Calculations on HfNiPdSn (F$\bar{4}$3m) with HSE yield a calculated VBM–CBM gap of 0.00 eV. With r²SCAN+rVV10, we obtain for Ta$_{3}$Pd$_{3}$Te$_{14}$ (P2$_{1}$/m) a density of states at the Fermi level with spin-orbit coupling of 0.36 per eV per atom. Calculations on Rb$_{2}$Li$_{4}$Gd$_{4}$S$_{9}$ (C2/m) with r²SCAN yield an electric field gradient (EFG) V$_{zz}$ at rubidium nuclei of -3.20 ×10²¹ V/m², a η$_{Q}$(Rb) of 0.74, a Rb quadrupolar coupling constant C$_{Q}$ (absolute value) of 10.3 MHz and a highest pure quadrupole resonance frequency of rubidium of 5.63 MHz. Calculations on an In-on-Ga substitution (site 3 of 3) in La$_{2}$IrPt$_{3}$Ga$_{4}$ (C222) (1/12 substitution) with r²SCAN yield an a of 6.107 Å, a lattice parameter b of 6.110 Å, a unit-cell parameter c of 10.48 Å, a mean dopant-site bond length (CN = 5) of 2.663 Å and a change in average atomic volume of 1.517 %. Calculations on the ZrNbAlC(11$\bar{2}$0) surface (P$\bar{6}$m2) (4.8 Å thick film) with DFT-LDA yield a work function Φ of 3.41 eV. Calculations on an Al-on-Si substitution in α-quartz SiO$_{2}$ with HSE (remark: shallow levels aren't counted) yield a most positive stable net charge of 1 e and a minimum stable charge of -1 e. Calculations on a N-on-S substitution in P-phase Cu$_{2}$MoS$_{4}$ with r²SCAN+rVV10 with HSE06 band edges yield a number of unpaired electrons per defect of charge 0 of 1 and a number of unpaired electrons per defect of charge -1 of 0.00. Calculations on ordered BaIn$_{0.5}$Ga$_{0.5}$ (Amm2) with r²SCAN yield a wavelength at the reflectance minimum of 420 nm and a reflectivity at the dip of 39 %. With r²SCAN, we obtain for Sn$_{3}$Ti$_{3}$CoSeS (P$\bar{6}$) a volume per atom of 18.8 Å³/atom. With r²SCAN+U, we obtain for La$_{3}$FeO$_{6}$ (Cmc2$_{1}$) (for T = 600 K) a phononic part of the thermal conductivity for heat flow along the crystallographic a axis of 1.7 W/(m K), a lattice thermal conductivity along [010] of 1.5 W/(m K) and a lattice thermal conductivity along the c axis of 2.2 W/(m K). With r²SCAN+rVV10 with HSE06 band edges, we obtain for Co(0001) on Al-terminated LiAlO$_{2}$(101) a φ$_{Bn}$ of 3.23 eV. With r²SCAN+rVV10, we obtain for Bi$_{3}$Se$_{4}$ (R$\bar{3}$m) an intensity reflection coefficient at 450 nm of 59 %, an intensity reflection coefficient at 550 nm of 54 %, an intensity reflection coefficient at 633 nm of 46 % and an intensity reflection coefficient at 650 nm of 44 %. With r²SCAN, we obtain for LaBi$_{3}$Ti$_{3}$O$_{12}$ (Pc) an electric field gradient (EFG) V$_{zz}$ at lanthanum nuclei of 7.10 ×10²¹ V/m², a η$_{Q}$(La) of 0.14, a La quadrupolar coupling constant C$_{Q}$ (absolute value) of 35.4 MHz and a highest pure quadrupole resonance frequency of lanthanum of 7.56 MHz. With r²SCAN+rVV10, we obtain for Ba$_{2}$ZnSbAs (P2$_{1}$/m) (for T = 300 K) a lattice component of thermal conductivity (κ$_{l}$) of 1.3 W/(m K), a lattice thermal conductivity κ$_{pure}$ of isotopically pure material of 1.3 W/(m K), a lattice thermal conductivity at a grain size of 100 nm of 1.0 W/(m K), a thermal diffusivity due to phonons of 1.1 mm²/s, a constant-volume heat capacity of 1.17 MJ/(m³ K) and a C$_{v}$-weighted anharmonic phonon linewidth as % of frequency of 2.0. With r²SCAN+rVV10, we obtain for amorphous La95Sc5 oxynitride with 19% N (remark: a learned potential made the glass) a density d of 5.97 g/cm^3. With r²SCAN+rVV10, we obtain for Cs2PdBr4 (P4/mmm) a basal-plane hole effective mass of 16 m0 and a hole effective mass along [001] of 4.8 m0. With r²SCAN, we obtain for Gd$_{2}$CCl (R$\bar{3}$m) a plasma frequency of 3.06 eV, an rms Fermi velocity ⟨v_F²⟩^(1/2) of 5.51 ×10⁵ m/s, a ρ$_{0}$ × λ of 30.0 ×10⁻¹⁶ Ω m², a minimum plasma frequency of 1.99 eV, a highest plasma frequency ω$_{p}$ in any direction of 3.47 eV and a product of bulk resistivity and mean free path (ρ$_{0λ}$) along the optimal axis of 24.2 ×10⁻¹⁶ Ω m². Calculations on L21 Co$_{2}$MnGa with r²SCAN yield a relative change in magnetic moment per unit volumetric strain, (dM/M)/(dV/V) of 1.11 and a bulk modulus of 188 GPa. With HSE, we obtain for a Ga-on-Cd substitution next to a Cd vacancy in sphalerite-type CdTe (remark: shallow levels aren't counted) a most positive stable net charge of 1 e and a minimum stable charge of -1 e. Calculations on LiPtRhO$_{4}$ (Imma) with r²SCAN yield an average partial charge on lithium by Bader partitioning of 0.91 e, an average partial charge on platinum by Bader partitioning of 1.57 e, an average partial charge on rhodium by Bader partitioning of 1.37 e and an average partial charge on oxygen by Bader partitioning of -0.96 e. With r²SCAN, we obtain for CaP$_{2}$O$_{6}$ (C2/c) an electron effective mass along the c axis of 0.47 m0, an effective mass of electrons along the crystallographic b axis of 0.56 m0 and an electron effective mass m* parallel to the reciprocal axis a* of 0.60 m0. With HSE06 fit to orders, Monte Carlo, we obtain for MgOs$_{2}$O$_{6}$ (P4$_{2}$/mnm) (transition: Néel) a T_N from exchange constants fitted to HSE06 energies of spin configurations of 846 K. Calculations on an Er vacancy in ErMoO$_{4}$F (P2$_{1}$/c) with r²SCAN with HSE06 band edges (remark: 4f levels left out) yield a (+/2+) thermodynamic transition level above the valence band edge of 0.65 eV, a (+/2+) thermodynamic transition level below the conduction band edge of 4.58 eV, a (-/+) thermodynamic transition level above the valence band edge of 1.74 eV, a (-/+) thermodynamic transition level below the conduction band edge of 3.50 eV, a (3-/2-) thermodynamic transition level above the valence band edge of 2.33 eV and a (3-/2-) thermodynamic transition level below the conduction band edge of 2.91 eV. Calculations on Co$_{2}$AlSi (P4/mmm) with GAM yield a softest optical mode frequency at q = 0 (negative if unstable) of 193.4 cm^-1. Calculations on YAu$_{4}$In (Cmmm) with r²SCAN yield an elastic tensor component C$_{11}$ of 173 GPa, an elastic tensor component C$_{12}$ of 94.8 GPa, an elastic tensor component C$_{13}$ of 56.1 GPa, an elastic tensor component C$_{22}$ of 164 GPa, an elastic tensor component C$_{23}$ of 100 GPa and an elastic tensor component C$_{33}$ of 171 GPa. With r²SCAN+U, we obtain for BiCoSbO$_{6}$ (P4$_{2}$nm) (for T = 300 K) a phonon frequency at 50% of cumulative κ$_{lat}$ (grain size 100 nm) of 87 cm^-1 and a phonon frequency at 90% of cumulative κ$_{lat}$ (grain size 100 nm) of 207 cm^-1. With r²SCAN, we obtain for Sr$_{2}$FeCuO$_{4}$ (Amm2) (m/n superlattice, m = 1, n = 1) a calculated VBM–CBM gap of 0.00 eV. Calculations on Au$_{3}$Pd$_{2}$In (P$\bar{6}$m2) with r²SCAN yield a density of states within about 0.2 eV of the Fermi energy of 0.372 states/eV per atom. With r²SCAN, we obtain for Ba$_{5}$Os$_{2}$O$_{9}$Br$_{2}$ (P6$_{3}$/mmc) a volume per atom of 21.4 Å³/atom. Calculations on the scheelite-type ScVO$_{4}$(101) surface (I4$_{1}$/a) (4.4 Å thick film) with HISS (remark: doubtful: it includes the strain energy of another functional's geometry) yield a surface energy γ of 0.48 J m-2. Calculations on La2SnO2S3 (Pnma) with r²SCAN yield an average partial charge on lanthanum by Bader partitioning of 2.09 e, an average partial charge on tin by Bader partitioning of 1.60 e, an average partial charge on oxygen by Bader partitioning of -1.34 e and an average partial charge on sulfur by Bader partitioning of -1.03 e. With r²SCAN+rVV10, we obtain for Sc$_{2}$Sn$_{2}$O$_{7}$ (Pmmn) a ΔE$_{f}$ of -2.71 eV atom⁻¹.